Calculated properties

- Cu7Ge in Fm-3m: r2SCAN rms displacement along one axis at 0 K (Cu) 0.044 Å, rms displacement along one axis at 0 K (Ge) 0.041 Å
- Sn2RbCsO3 in R-3m, pressure: 4.5 GPa: r2SCAN lowest optical phonon at the zone centre (negative if imaginary) 74.89 cm⁻¹
- amorphous Ge35As24Se41: r²SCAN+rVV10 (remark: a learned potential made the glass) density 4.645 g/cm³, Young's modulus 26.831 GPa, mean coordination 2.947, mean bond length 2.442 Å, formation energy -0.079 eV/atom
- Hf3S4Se2, two-dimensional (2D) nanosheet: r2SCAN ionization energy 6.10 eV
- Ag2Zn0.5Fe0.5SiS4 in Pc, chemically disordered alloy: r2SCAN mean sizes of spin moments in atomic spheres (Fe) 3.26 μB
- Ni8IrTa2 in C2/m: PET-OMat-S (machine-learned potential) volume 12.3 Å³/atom
- MoO3/GaSe heterobilayer: r²SCAN+rVV10 (remark: unreliable, as it has next to no gap) binding energy 9.49 meV/Å², spacing 3.08 Å
- Li5PSe4F2 in Amm2: r2SCAN hole mass (along b) 0.57 m_e, hole mass (along a) 2.2 m_e, hole mass (along c) 2.5 m_e
- AlCoIrTi in F-43m: PBEsol+DMFT largest lasting moment of a d shell in the paramagnet 0.709 μB, largest instantaneous moment of a d shell 1.544 μB, mass enhancement of the quasiparticles 2.210
- TiIn2F6 in C2/m: LDA computed smallest direct gap 1.622 eV
- glassy Fe66B34: r2SCAN (remark: a learned potential made the glass) harmonic heat capacity (500 K) 0.566 J/(g K), harmonic heat capacity (600 K) 0.580 J/(g K)
- BiSbS2Br2 in P-1: PET-OMAD-S+D3(BJ) (machine-learned potential) formation energy -0.70 eV/atom
- GaZnAu2Ca in I-4m2: r2SCAN elastic constant (C11) 77.8 GPa, elastic constant (C12) 74.5 GPa, elastic constant (C13) 80.7 GPa, elastic constant (C33) 123 GPa, elastic constant (C44) 23.2 GPa, elastic constant (C66) 20.2 GPa
- CdInPS in R3m, Cr on In's site: the study of a defect (r²SCAN+rVV10, against HSE06's band edges) defect's formation energy in mid-gap, under the growth that favours it 1.60 eV
- Ir8MnTi in P4/m: HSE06 computed band gap 0.00 eV
- Rb3AuO (rubidium auride oxide) in P63/mmc: r²SCAN+rVV10 energy above hull 19 meV/atom, cohesive energy 2.59 eV/atom, density 4.94 g/cm³, formation energy with spin-orbit coupling -0.732 eV/atom
- Rb3KW2S8 in P-3m1: r²SCAN+rVV10 shifted to the HSE06 gap refractive index at long wavelengths 2.13, electronic permittivity 4.54, refractive index at 589 nm 2.31, birefringence at long wavelengths 0.042, birefringence at 589 nm 0.037, Abbe number 7.0
- Ga3IrMg3Ge2 in P-62m: r2SCAN colour CIELAB (L*) 78, colour CIELAB (a*) -1, colour CIELAB (b*) -2, colour CIELAB (C*) 2
- TiAg4Te4 in I-42m: r²SCAN+rVV10 and r²SCAN strongest infrared line 250 cm-1, strongest infrared line's intensity 229 km/mol, total infrared intensity 500 km/mol, highest polar longitudinal frequency 255 cm-1
- Fm-3m KCl(110) on Fm-3m Na2Te(110), fit 3: r²SCAN+rVV10 with HSE06 band edges valence offset (film less substrate) -3.16 eV, conduction offset (film less substrate) 0.710 eV
- MgB2O4 (magnesium metaborate) in Pbcn: HSE06 computed band gap 7.12 eV
- Al2Ta in Pnma: optB86b-vdW computed band gap 0.00 eV
- FeP4 (iron tetraphosphide) in C2/c: r²SCAN shifted to the HSE06 gap refractive index at 589 nm (along b) 3.91, refractive index at 589 nm (at 7° from a) 3.93, refractive index at 589 nm (nearly perpendicular to the ab plane) 4.50
- CsICl6 in R-3m: r²SCAN+SOC hole mass (harmonic mean over directions) 1.164 m_e
- Co2YGe2 in I4/mmm, biaxial ε_∥ = -1.5%, (001) plane: HSE06 density of states within about 0.2 eV of the Fermi level 0.241 states/eV per atom, energy relative to the unstrained cell 6.096 meV/atom, mean in-plane stress, positive in tension -4.184 GPa
- NdPrH2I4 in P-6m2: r²SCAN+rVV10 nearest neighbours (Nd–H) 2.38 Å, nearest neighbours (Pr–H) 2.38 Å, nearest neighbours (Nd–I) 3.21 Å, nearest neighbours (Pr–I) 3.23 Å
- Al2PtPd8 in C2/m: r2SCAN field gradient Vzz (Al) 0.31 ×10²¹ V/m², field gradient's asymmetry (Al) 0.41, quadrupole coupling size (Al) 1.09 MHz, highest NQR line (Al) 0.318 MHz
- RbBa3Ca12Nb16O48 in Fm-3, wavelength: 633, thickness: 10: r2SCAN redness a* 70, yellowness b* 25, chroma C* 74, share of sunlight that a flat surface absorbs 41 %, transmittance of daylight through a film 10 nm thick 98 %, width of the hyperbolic range of photon energy 0.00 eV
- Mg2TiO4 in P4122, Cl on O's site, site 8d at 0.03 0.26 0.75: r²SCAN with HSE06 band edges (remark: further charges may be stable) emission width at 300 K (hole capture at charge 0) 0.69 eV
- Mo2KP3O14 in P21: r2SCAN electrons per atom (filled shells, K 3p) 6.0, band centre from the valence band top (filled shells, K 3p) -10.82 eV, electrons per atom (filled shells, Mo 4d) 3.4, band centre from the valence band top (filled shells, Mo 4d) -3.79 eV, electrons per atom (filled shells, P 3p) 1.1, band centre from the valence band top (filled shells, P 3p) -5.63 eV
- Ti7LiCs3O16 in P1, Li_{Ti}, lattice site 1a (0.2 0.1 0.62), growth environment most favourable for its incorporation: r²SCAN with HSE06 band edges formation energy with Fermi level at valence band top (charge 0) 4.17 eV, formation energy with Fermi level at valence band top (charge -3) 8.17 eV
- Zr2ScN3 in P-3m1: PBEsol with the coupling to phonons Sommerfeld coefficient γ 5.79 mJ/(mol K²)